r2SCAN-L predicts that SiS2-type BeCl2 has a unit cell volume of 274.8 Å³ and a number of formula units Z of 4.